- RbSb in P212121: PBE+D3 conventional cell volume 666.2 Å³, number of atoms in the cell 16
- Fe<sub>4</sub>NiPt<sub>3</sub> in I4/mmm, No. 139: GGA-PBEsol unit cell volume (Z = 2) 205.2 Å³
- potassium tantalate (KTaO<sub>3</sub>) in Pm-3m, No. 221: LDA cell volume V 61.53 Å³, number of atoms in the cell 5
- Ca<sub>2</sub>NAt in P6<sub>3</sub>/mmc, No. 194: r²SCAN unit cell volume (8 atoms) 190.7 Å³, volume per atom 23.84 Å³